Computed values

Cu$_{2}$GaAlO$_{4}$ in No. 10
functional: a fit to the RPA's screening (on r2SCAN's bands)
screening wavenumber: 1.41 Å⁻¹

Ca$_{2}$Pd$_{3}$O$_{8}$ in No. 166
functional: a fit to the RPA's screening (on r2SCAN's bands)
screening wavenumber: 1.36 Å⁻¹

SiO$_{2}$ in No. 72
functional: a fit to the RPA's screening (on r2SCAN's bands)
screening wavenumber: 1.38 Å⁻¹

Ba$_{2}$LaNbO$_{6}$ in No. 12
functional: a fit to the RPA's screening (on r2SCAN's bands)
screening wavenumber: 1.38 Å⁻¹

SrAl2As2O7 in R-3c
functional: a fit to the RPA's screening (on r2SCAN's bands)
screening wavenumber: 1.32 Å⁻¹

MgZr$_{2}$O$_{5}$ in No. 63
functional: a fit to the RPA's screening (on r2SCAN's bands)
screening wavenumber: 1.36 Å⁻¹

CsZr$_{2}$(AsO$_{4}$)$_{3}$ in No. 167
functional: a fit to the RPA's screening (on r2SCAN's bands)
screening wavenumber: 1.28 Å⁻¹

RaWS4 in I41/acd
functional: a fit to the RPA's screening (on r2SCAN's bands)
screening wavenumber: 1.18 Å⁻¹